Calculations on HfNi2Si2 (I4/mmm) with PBEsol yield an elastic modulus C33 of 297.4 GPa, an elastic modulus C44 of 100.4 GPa, a Poisson's ratio (Voigt–Reuss–Hill average) of 0.309, a longitudinal sound speed in the polycrystalline material of 5.841 km s⁻¹, a shear sound speed (polycrystalline) of 3.073 km s⁻¹ and a Debye temperature (elastic) of 432.6 K. Experiment gives ScB2 (P6/mmm) a Debye temperature of 550 K (calorimetric, low temperature, acoustic modes only convention, low-temperature heat capacity). Calculations on AlB2-type scandium diboride with PBEsol yield an elastic modulus C33 of 385.1 GPa, an elastic modulus C44 of 194.5 GPa, a Poisson's ratio (Voigt–Reuss–Hill average) of 0.121, a longitudinal sound speed in the polycrystalline material of 11.23 km s⁻¹, a shear sound speed (polycrystalline) of 7.369 km s⁻¹ and a Debye temperature (elastic) of 1121 K. Calculations on ordered AlP0.5As0.5 (P-4m2) (+4.5% biaxial strain in the (001) plane) with PBEsol yield an elastic modulus C33 of 83.80 GPa, an elastic modulus C44 of 55.21 GPa, an elastic strain energy of 29.00 meV/atom, an average in-plane stress (tensile positive) of 4.574 GPa, a Poisson's ratio (Voigt–Reuss–Hill average) of 0.244 and a longitudinal sound speed in the polycrystalline material of 6.377 km s⁻¹. When Mg (P63/mmc) is measured, the C33 is 61.6 GPa (hcp, single crystal, 300 K), the C44 is 16.5 GPa (single crystal), the Poisson's ratio is 0.291 (A3, 298 K), the longitudinal speed of sound is 5.78 km/s (polycrystal, 293 K), the transverse speed of sound is 3.05 km/s (drawn, annealed) and the Debye temperature is 318 K (mean value). Calculations on hexagonal close-packed magnesium with PBEsol yield an elastic modulus C33 of 69.50 GPa, an elastic modulus C44 of 18.72 GPa, a Poisson's ratio (Voigt–Reuss–Hill average) of 0.274, a longitudinal sound speed in the polycrystalline material of 6.019 km s⁻¹, a shear sound speed (polycrystalline) of 3.357 km s⁻¹ and a Debye temperature (elastic) of 394.3 K. With PBEsol, we obtain for InSc2N3 (P3m1) an elastic modulus C33 of 230.8 GPa, an elastic modulus C44 of 37.36 GPa, a Poisson's ratio (Voigt–Reuss–Hill average) of 0.356, a longitudinal sound speed in the polycrystalline material of 6.634 km s⁻¹, a shear sound speed (polycrystalline) of 3.135 km s⁻¹ and a Debye temperature (elastic) of 429.4 K. Calculations on InGaAlP3 (P3m1) with PBE yield an elastic modulus C33 of 146.3 GPa, an elastic modulus C44 of 36.13 GPa and a direction-averaged hole mass m_h (harmonic mean) of 0.240 m0. Calculations on Hf2ZrNbN4 (I-4m2) with r2SCAN yield an elastic modulus C33 of 611.0 GPa, an elastic modulus C44 of 114.2 GPa, a Poisson's ratio (Voigt–Reuss–Hill average) of 0.266, a longitudinal sound speed in the polycrystalline material of 6.766 km s⁻¹, a shear sound speed (polycrystalline) of 3.822 km s⁻¹ and a Debye temperature (elastic) of 560.6 K. Calculations on MgGeN2 (P3m1) (-0.75% biaxial strain in the (0001) plane) with PBEsol yield an elastic modulus C33 of 287.8 GPa, an elastic modulus C44 of 51.97 GPa, an elastic strain energy of 1.397 meV/atom, an average in-plane stress (tensile positive) of -2.459 GPa, a Poisson's ratio (Voigt–Reuss–Hill average) of 0.286 and a longitudinal sound speed in the polycrystalline material of 7.408 km s⁻¹. With PBEsol, we obtain for Na2HgO2 (I4/mmm) (-4.5% biaxial strain in the (001) plane) an elastic modulus C33 of 171.1 GPa, an elastic modulus C44 of 12.65 GPa, an elastic strain energy of 20.60 meV/atom, an average in-plane stress (tensile positive) of -5.245 GPa, a Poisson's ratio (Voigt–Reuss–Hill average) of 0.320 and a longitudinal sound speed in the polycrystalline material of 3.974 km s⁻¹. With PBEsol, we obtain for BaAlSiH (P3m1) (-1.6% uniaxial strain along [0001]) an elastic modulus C33 of 64.68 GPa, an elastic modulus C44 of 47.24 GPa, an elastic strain energy of 0.961 meV/atom, a σ_uniaxial (tensile > 0) of -0.887 GPa, a Poisson's ratio (Voigt–Reuss–Hill average) of 0.193 and a longitudinal sound speed in the polycrystalline material of 5.293 km s⁻¹. Calculations on HfSiC2 (P3m1) with PBEsol yield an elastic modulus C33 of 238.8 GPa, an elastic modulus C44 of 43.89 GPa, a Poisson's ratio (Voigt–Reuss–Hill average) of 0.340, a longitudinal sound speed in the polycrystalline material of 5.885 km s⁻¹, a shear sound speed (polycrystalline) of 2.895 km s⁻¹ and a Debye temperature (elastic) of 411.2 K. With r2SCAN, we obtain for LaRuGa (P4/nmm) an elastic modulus C33 of 73.70 GPa, an elastic modulus C44 of 9.66 GPa, a direction-averaged ω_p of 2.066 eV, an ω_p (basal plane) of 2.150 eV, a Drude plasma energy ħω_p along the c axis of 1.889 eV and a mean ρ_0 × λ over crystal directions of 38.68 10⁻¹⁶ Ω m².